Computed values

formula; space group; functional; remark; result
Y2CH2; P-3m1; HSE06+D3; -; "unit cell volume (Z = 1) 66.95 Å³; volume per atom 13.39 Å³"
Fe₂HfIn; P4/mmm, no. 123; DFT (r2SCAN); doubtful; unit cell volume (Z = 1) 65.94 Å³
CuPt-ordered AsIn₂P; -; DFT (PBEsol); -; "cell volume (hexagonal axes) 319.6 Å³; number of formula units Z 3"
Cs2KMoBr3F3; Fmm2; r2SCAN+D3(BJ)-ATM; -; "volume of the conventional unit cell 1126 Å³; number of formula units Z 4"